DFT results

When BaMgMo2O8 (P-3m1) is calculated with r²SCAN, the electron mass (in the ab plane) is 4.7 m_e and the electron mass (along c) is 12 m_e.

We ran r2SCAN+rVV10 on GdPuH2I4 (P-6m2) and found that its electron mass (in the ab plane) is 6.3 m_e.

When C4H13Na5O16P2 (C2/c) is calculated with r2SCAN+rVV10, the electron mass (at 7° from a) is 2.0 m_e, the electron mass (at 7° from the normal to the ab plane) is 3.5 m_e and the electron mass (along b) is 37 m_e.

When C15H15BF4N2 (P21) is calculated with r2SCAN+rVV10, the electron mass (along b) is 4.0 m_e and the electron mass (along a) is 4.6 m_e.

When MnPS3 (manganese thiophosphate) (R-3) is calculated with r2SCAN+rVV10, the electron mass (in the ab plane) is 0.84 m_e.

When Gd2Cu2O2SeS (P4mm) is calculated with r²SCAN, the electron mass (in the ab plane) is 0.35 m_e and the electron mass (along c) is 0.61 m_e.

We ran r2SCAN+rVV10 on CsTlPaCl6 (P-31c) and found that its electron mass (in the ab plane) is 13 m_e and its electron mass (along c) is 5.2 m_e.

We ran r²SCAN on AgAuSe4 (P2/c) and found that its electron mass (at 14° from a) is 0.19 m_e, its electron mass (at 14° from the normal to the ab plane) is 0.34 m_e and its electron mass (along b) is 0.79 m_e.